formula & space group & method & result \\
\hline
CsCaAs & P4/nmm & DFT-PBE & volume of the conventional unit cell (6 atoms) 226.9 Å³ \\
Hg$_5$S$_3$Se$_2$ & R3m & DFT-r2SCAN & volume of the conventional unit cell (hexagonal axes) 826.6 Å³; number of formula units Z 3; volume per atom 27.55 Å³ \\
BaCaAsP & P3m1 & DFT-r2SCAN & volume of the conventional unit cell (4 atoms) 121.3 Å³ \\
U$_2$RuC$_2$ & I4/mmm & DFT-r2SCAN & volume of the conventional unit cell 148.9 Å³; number of atoms in the cell 10; volume per atom 14.89 Å³ \\